First-principles data

Formula & Space group & Functional & Result \\
\hline
elpasolite Cs2LiLaCl6 & Fm-3m & GGA-PBE & volume of the unit cell (Z = 4) 1274 Å³; volume per atom 31.85 Å³ \\
Co3Si & P63/mmc & r²SCAN & unit cell volume 84.64 Å³; number of formula units Z 2 \\
tetragonal ThY & P4/mmm & GGA-PBEsol & unit-cell volume 61.13 Å³; number of atoms in the cell 2 \\
rock-salt KCl & Fm-3m & r2SCAN+rVV10 & unit-cell volume 242.4 Å³; number of formula units Z 4; volume per atom 30.30 Å³ \\
cristobalite-like GeSe$_2$ & I$\bar{4}$2d & GGA-PBEsol & cell volume V (Z = 4) 322.3 Å³; volume per atom 26.86 Å³ \\
hexagonal MoAs$_2$ & P$\bar{6}$m2 & HSE12s & unit cell volume (Z = 1) 55.32 Å³ \\
monoclinic NbSm$_6$Na$_9$O$_{16}$ & P2 & HSE06 & conventional cell volume 448.3 Å³; number of atoms in the cell 32 \\
Na3Cu3As2 & R-3m & GGA-PBE & unit-cell volume (hexagonal axes, Z = 3) 480.5 Å³ \\
SnSi3 & P-6m2 & GFN1-xTB (tight binding) & cell volume 193.9 Å³; number of formula units Z 2; volume per atom 24.24 Å³ \\
D022 Al$_3$Zr & - & LDA & volume of the unit cell (8 atoms) 134.8 Å³ \\
tetragonal ZrMg$_2$Li & P4/mmm & r²SCAN & volume of the unit cell 85.96 Å³; number of atoms in the cell 4 \\
trigonal Ta$_2$Si$_2$CN$_4$ & P$\bar{3}$m1 & r2SCAN+rVV10 & unit cell volume 96.39 Å³; number of atoms in the cell 9 \\